Simulation summary

* Bi3SnGaZn [Imm2, orthorhombic]: GGA-PBEsol unit cell volume (Z = 2) 401.2 Å³
* AlCuCe [P-62m, hexagonal]: r²SCAN (remark: doubtful) unit cell volume 182.0 Å³, number of formula units Z 3
* cesium hexafluorotitanate (Cs2TiF6) [Fm-3m, cubic]: GGA-PBEsol unit cell volume 720.8 Å³, number of formula units Z 4
* Hg2K [P63/mmc, hexagonal]: GGA-PBEsol unit cell volume (Z = 4) 342.8 Å³, volume per atom 28.57 Å³
* ZrTi5Ga2N2 [Amm2]: r²SCAN unit cell volume 282.9 Å³, number of formula units Z 2, volume per atom 14.14 Å³
* FeMg2BaH8 [P-3m1, trigonal]: r²SCAN unit cell volume (12 atoms) 123.0 Å³, volume per atom 10.25 Å³
* InKF2Cl2 [P4/mmm, tetragonal]: GGA-PBEsol unit cell volume 141.4 Å³, number of atoms in the cell 6
* CaLa2NbO6 [R-3]: r²SCAN unit cell volume (hexagonal axes, 30 atoms) 427.2 Å³
* SnMnPd2 [Fm-3m, cubic]: r²SCAN+rVV10 unit cell volume (Z = 4) 257.4 Å³, volume per atom 16.09 Å³
* Cd4Se2STe [Cmmm, orthorhombic]: HSE06 unit cell volume 378.2 Å³, number of formula units Z 2
* TiW2B2 [P4/mbm, tetragonal]: HSE06 unit cell volume 111.7 Å³, number of atoms in the cell 10
* KTi6Ru6Al2Bi2 [P-4m2]: r²SCAN unit cell volume 312.5 Å³, number of atoms in the cell 17
* Te2Se [P63mc]: rVV10 unit cell volume 188.3 Å³, number of formula units Z 2, volume per atom 31.38 Å³
* Pt8Rh [I4/mmm, tetragonal]: GGA-PBEsol unit cell volume 267.6 Å³, number of atoms in the cell 18
* GaSrNO2 [P4/mmm, tetragonal]: GGA-PBE unit cell volume 63.45 Å³, number of atoms in the cell 5, volume per atom 12.69 Å³
* Al2PAs [P3m1]: MACE-MPA-0 (machine-learned potential) unit cell volume 88.24 Å³, number of atoms in the cell 4, volume per atom 22.06 Å³
* zinc-blende GaSb [F-43m]: PET-OMat-S (machine-learned potential) unit cell volume 240.1 Å³, number of formula units Z 4, volume per atom 30.02 Å³
* Ag2RhIr3Ca4 [Cm, monoclinic]: r²SCAN unit cell volume 425.9 Å³, number of formula units Z 2
* AgPd4Ca2Sb3 [P-4m2, tetragonal]: PET-OMat-S (machine-learned potential) unit cell volume 223.0 Å³, number of formula units Z 1, volume per atom 22.30 Å³
* Li2BaGeSe4 [I-42m]: r²SCAN unit cell volume 414.1 Å³, number of formula units Z 2
* γ-InSe [R3m]: PET-OMAD-S+D3(BJ) (machine-learned potential) unit cell volume (hexagonal axes, 12 atoms) 327.6 Å³
* GaAl2P3 [C222]: GFN1-xTB (tight binding) unit cell volume (24 atoms) 522.0 Å³
* Ag2UGe2 [I4/mmm, tetragonal]: SevenNet-0 (machine-learned potential) unit cell volume 201.5 Å³, number of formula units Z 2
* TiPtYTe5 [Pmmn, orthorhombic]: r²SCAN+rVV10 unit cell volume 464.2 Å³, number of formula units Z 2
* ScCuGe [P-62m]: SevenNet-0 (machine-learned potential) unit cell volume 147.6 Å³, number of formula units Z 3
* TiNb [Pm-3m, cubic]: SCAN unit cell volume (Z = 1) 34.35 Å³
* Sn5Pd4Mg [C2/m, monoclinic]: r²SCAN unit cell volume 409.0 Å³, number of atoms in the cell 20
* AlCoRuZr [F-43m, cubic]: r²SCAN-L unit cell volume 234.3 Å³, number of atoms in the cell 16, volume per atom 14.64 Å³
* SnYb2H2 [I4/mmm, tetragonal]: r²SCAN unit cell volume 175.8 Å³, number of atoms in the cell 10, volume per atom 17.58 Å³
* Ga2FeSe4 [I-4, tetragonal]: r²SCAN+rVV10 unit cell volume (14 atoms) 334.9 Å³
* BiInNb6 [Pm-3, cubic]: r²SCAN+SOC unit cell volume (Z = 1) 151.8 Å³
* AgBaSF [P4/nmm, tetragonal]: r²SCAN+rVV10 unit cell volume (8 atoms) 165.4 Å³